Simulation summary

HSE06+SOC run on NaBaBO3 [C2/m, no. 12], holes (remark: The holes are so heavy that they may hop rather than move in bands, which the calculation assumes) finished: S at carrier concentration 1e+18 cm⁻³ and T = 600 K = 804 μV K⁻¹, S at carrier concentration 1e+19 cm⁻³ and T = 600 K = 606 μV K⁻¹, S at carrier concentration 1e+20 cm⁻³ and T = 600 K = 408 μV K⁻¹, S at carrier concentration 1e+21 cm⁻³ and T = 600 K = 215 μV K⁻¹
SCAN+rVV10 run on Rh5Al3 [Cmmm, no. 65] finished: electronic DOS in a window of about ±0.2 eV centered on the Fermi energy = 0.511 states/eV per atom
r2SCAN+SOC run on TiPdGe [Pnma, no. 62] (remark: The undoped crystal's own electrons and holes change the coefficient by 10 μV/K or more up to 10²⁰ per cm³ at 300 K, up to 10²¹ at 600 K and up to 10²¹ at 900 K, and the second set's often at heavier doping and lower temperature too. Those values hang on the overlap, and on giving electrons and holes the same relaxation time. HSE06 gives these bands no gap) finished: Seebeck coefficient Sc of the undoped material at 300 K = 23 μV K⁻¹, Seebeck coefficient Sc of the undoped material at 600 K = 11 μV K⁻¹, Seebeck coefficient Sc of the undoped material at 900 K = -7 μV K⁻¹
r²SCAN run on FePd6Pt [P4/mmm, no. 123] finished: minimum Pd–Pd interatomic distance = 2.71 Å, distance between the nearest iron and palladium atoms = 2.72 Å, distance between the nearest palladium and platinum atoms = 2.76 Å